Simulation summary

- S$_8$Sn$_2$Zr$_3$ [C2/m, #12], hole-type charge carriers: HSE06+SOC Seebeck coefficient α for a doping density of 1e+18/cm³ at room temperature 494 uV/K, Seebeck coefficient α for a doping density of 1e+19/cm³ at room temperature 299 uV/K, Seebeck coefficient α for a doping density of 1e+20/cm³ at room temperature 125 uV/K, Seebeck coefficient α for a doping density of 1e+21/cm³ at room temperature 46 uV/K